Sc2Pt9Ag (P4/mmm, #123); r2SCAN meta-GGA; volume of the unit cell (Z = 1): 188.6 Å³
BaScO3 (Pm-3m, #221); r2SCAN meta-GGA; unit cell volume: 72.82 Å³; number of formula units Z: 1
LaF2 (I4/mmm, #139); r2SCAN meta-GGA; volume of the conventional unit cell (6 atoms): 100.7 Å³
Sn7Se6Te (C2/m, #12); DFT-LDA; volume of the unit cell (28 atoms): 737.1 Å³; volume per atom: 26.32 Å³
Mo2TeSe3 (P-6m2, #187); r2SCAN+rVV10; cell volume V: 261.7 Å³; number of atoms in the cell: 12; volume per atom: 21.81 Å³
La2Pt3Al5 (Ibam, #72); r2SCAN meta-GGA; unit-cell volume (Z = 4): 785.2 Å³
Mg4LaCd (P4/mmm, #123); MACE-MPA-0 (machine-learned potential); unit-cell volume: 152.7 Å³; number of formula units Z: 1
CoBO3 (Ama2, #40); r2SCAN meta-GGA; cell volume: 171.2 Å³; number of atoms in the cell: 20
LaIr2Al3 (P6/mmm, #191); r2SCAN meta-GGA; volume of the conventional unit cell: 108.4 Å³; number of atoms in the cell: 6
Cu3AuIn4Te8 (P1, #1); r2SCAN+rVV10; cell volume V: 488.2 Å³; number of formula units Z: 1
Rh4GaAl3 (P4/mmm, #123); GGA-PBEsol; cell volume: 105.5 Å³; number of formula units Z: 1; volume per atom: 13.19 Å³
Sc2AlInN4 (Pmm2); GGA-PBEsol; cell volume V: 87.34 Å³; number of atoms in the cell: 8
Rb2LiSc5Ta2W6O32 (P2, #3); HSE06 hybrid DFT; unit-cell volume: 605.8 Å³; number of formula units Z: 1
LiFeSe2 (R-3m, #166); GGA-PBEsol; unit cell volume (hexagonal axes, 12 atoms): 197.1 Å³
BaAu2Si (Pmmn, #59); HSE06 hybrid DFT; unit cell volume (Z = 2): 205.3 Å³
AlGaN2 (Cm); GGA-PBE; conventional cell volume: 268.7 Å³; number of formula units Z: 6
Pt2Au2S3 (I4_1/amd, #141); r2SCAN+rVV10; volume of the conventional unit cell (28 atoms): 583.2 Å³
MgNdCo2P2 (P-3m1); SevenNet-l3i5 (machine-learned potential); unit cell volume: 91.62 Å³; number of atoms in the cell: 6
Cs2AlH5 (P4/mmm, #123); GGA-PBEsol; volume of the unit cell: 151.5 Å³; number of atoms in the cell: 8
NaCl-type LaSb; GGA-PBE; unit cell volume (Z = 4): 280.5 Å³
HfTiSi4 (F222, #22); GGA-PBE; unit-cell volume: 365.9 Å³; number of formula units Z: 4
PbCl2-type ThS2; r2SCAN meta-GGA; unit-cell volume (Z = 4): 271.6 Å³
BaPbZr2O6 (Pmm2, #25); GGA-PBEsol; unit cell volume (Z = 1): 145.6 Å³
CuBr-IV (P4/nmm, #129); PBE+D3(BJ); conventional cell volume: 84.66 Å³; number of atoms in the cell: 4